Computed values

| Compound | Space group | System | Theory | Remark | Result |
|---|---|---|---|---|---|
| bismuth germanate (110) [I-43d] with a radium (110) [Im-3m] overlayer | - | - | r2SCAN+rVV10 with HSE06 band edges | this method failed a lab check: a barrier's change between two metals on one substrate | p-SBH 3.69 eV |
| RbK2In3I6 | C2/m | - | r2SCAN+rVV10 | - | energy above hull (E_hull) 46 meV/atom; cohesive energy per atom 2.68 eV/atom; mass density 4.06 g/cm^3; ΔEf with SOC -1.049 eV/atom |
| Mg2Hg4TeSSe4 | #12 | - | r2SCAN+rVV10 | - | formation energy -0.52 eV/atom |
| Mg2STe | #1 | - | MS0 | - | formation energy -1.24 eV/atom |
| CuGaSiTe4 | #82 | - | PBEsol+D3(BJ) | - | VRH shear modulus G 23.29 GPa; VRH-averaged elastic modulus E 59.69 GPa; c11 68.54 GPa; c12 28.54 GPa; c13 38.59 GPa |
| Si2Se | #63 | at 2 GPa | LDA | - | cell volume per atom 20.9 Å³ per atom |
| cubic Mg3Sb2 | - | 121Sb Mössbauer effect | r2SCAN+rVV10 | - | ⟨δ⟩ relative to InSb 1.71 mm/s |
| Ag4Au5Bi | #123 | - | r2SCAN | elastically unstable | mass density 14.4 g/cm^3 |